Simulation summary

Within r2SCAN+rVV10, PtZn₃ in I4/mmm, #139 is found to have a net magnetic moment per f.u. of 0.00 μB.

Within DFT-r2SCAN, Ti₂NbVO₈ in Cm, #8 (remark: another spin order may be lower) is found to have a total spin moment of 2.00 μB per formula unit.